Compound, Space group, System, Theory, Remark, Result, experimental value
BaAu2Ga2Sn, P-3m1, -, r²SCAN, -, barium 5d density of states at the Fermi energy per eV per barium atom 0.51; gold 5d density of states at the Fermi energy per eV per gold atom 0.094; gallium 4s density of states at the Fermi energy per eV per gallium atom 0.047; gallium 4p density of states at the Fermi energy per eV per gallium atom 0.42; tin 5s density of states at the Fermi energy per eV per tin atom 0.093; tin 5p density of states at the Fermi energy per eV per tin atom 0.40, -
cubic Ir(111) contact on trigonal BaMg2As2(0001), -, -, r²SCAN+rVV10 with HSE06 band edges, this method failed a lab check: a barrier's change between two metals on one substrate, n-type SBH 0.356 eV; p-type SBH 1.22 eV, -
Ni2GeTc2TeO14, P-31c, -, r²SCAN+U+rVV10, -, formation energy -1.46 eV per atom, -
alpha-SnO, P4/nmm, Sb on Sn's site, r²SCAN+rVV10 with HSE06 band edges, further charges may be stable, trap level Et − Ev (+1/0) 0.26 eV; trap depth Ec − Et (+1/0) 0.01 eV, -
In5Sn, R32, -, r²SCAN, -, V/N 26.6 Å³ per atom, -
Ba3In3Ga, C2/m, -, r²SCAN, -, barium 5d density of states at the Fermi energy per eV per barium atom 0.44; indium 5s density of states at the Fermi energy per eV per indium atom 0.026; indium 5p density of states at the Fermi energy per eV per indium atom 0.52; gallium 4s density of states at the Fermi energy per eV per gallium atom 0.012; gallium 4p density of states at the Fermi energy per eV per gallium atom 0.27, -
Ba3Zr2S7, I4/mmm, n-type carriers, HSE06 + SOC, -, maximum PF/τ at 300 K 6.3 ×10¹⁰ W/(m K² s); maximum PF/τ at 600 K 16 ×10¹⁰ W/(m K² s); maximum PF/τ at 900 K 24 ×10¹⁰ W/(m K² s), -
Sc2Co3Ge5, Cmc2_1, -, r²SCAN, -, germanium 4p occupation number per atom 2.9; occupied Ge 4p band center relative to the Fermi level -3.64 eV, -
CaNi2In, Pmma, -, r²SCAN, -, magnitude of the In quadrupole coupling constant 139 MHz; highest In NQR frequency 21.6 MHz, -
Rh6PdPt, Cmmm, -, HSE03, -, calculated energy band gap 0.00 eV, -
Nd4B4O11F2, C2/c, -, r²SCAN, -, average electron effective mass 3.00 m₀, -
Ba2AuIn2, C2/m, -, r²SCAN, -, "plasma frequency 2.88 eV; Fermi velocity vF (rms) 3.79 ×10⁵ m/s; ρ·λ 24.3 ×10⁻¹⁶ Ω m²; ħω_p,min 1.88 eV; maximum Drude plasma frequency 3.72 eV; electrical resistivity times electron mean free path (ρ·λ) for transport along the best axis 15.0 ×10⁻¹⁶ Ω m²", -
YScIrCu, F-43m, -, r²SCAN, -, perceptual lightness L* 72; color coordinate a* -3; CIE b* 9; chroma C* 9, -
Sc2TeS, R3m, -, PET-OMAD-S (machine-learned potential), -, V/N 20.4 Å³ per atom, -
Ba2InTaO6, Fm-3m, "neutral point defect V_O, oxygen-rich environment", r²SCAN, -, formation energy before relaxation 6.18 eV; change in total magnetic moment 0.0 μ_B, -
Fe5Rh, P4/mmm, -, r²SCAN, -, "ε″ (interband, 0.5 eV) 54; ε″ (interband, 0.75 eV) 42; ε″ (interband, 1 eV) 27; ε″ (interband, 1.25 eV) 23; ε″ (interband, 1.5 eV) 22; ε″ (interband, 2 eV) 22", -
HfCuAl2, P4/mmm, -, r²SCAN, "metallic, and in good metals electrons carry most of the heat", "electronic heat conductivity λe at 300 K by the Wiedemann–Franz–Lorenz law 64 W/(m·K); ratio of bulk to shear moduli (K/G) 1.51; P-wave velocity VP 5.49 km/s; transverse elastic wave velocity vt 3.26 km/s; mean acoustic wave velocity 3.61 km/s; θD 428 K; κph,min 1.1 W/(m·K)", -
SrCuSn2, Cmcm, -, r²SCAN, -, compression modulus 55 GPa, -
KInPaCl6, P-31c, -, r²SCAN+rVV10 shifted to the HSE06 gap, -, n⊥c (λ = 589 nm) 1.75; c-axis refractive index at 589 nm 1.72, -
NbICl3, Immm, -, r²SCAN+rVV10, -, magnitude of the I quadrupole coupling constant 525 MHz; highest I NQR frequency 157 MHz, -
HgGa4Sb4Te, Cm, -, r²SCAN, -, compression modulus 50 GPa, -
Al2SnAs2, Amm2, -, r²SCAN+rVV10, -, total density of states (TDOS) at EF 0.11 per eV per atom, -
TiNbC, Imma, -, r²SCAN, -, mass per unit volume 6.20 g/cc; E_hull (compound itself excluded from the hull) 92 meV atom⁻¹; atomization energy per atom 6.84 eV per atom; total density of states (TDOS) at EF 0.63 per eV per atom, -
MnSn2, I4/mcm, -, HSE06, -, formation energy 0.03 eV per atom, "formation enthalpy = -27.4 kJ/mol (tetragonal, 298 K)"